Calculated properties

According to DFT (r2SCAN), Au2Si (space group Fm-3m) has a magnetic moment of 0.00 μB per formula unit.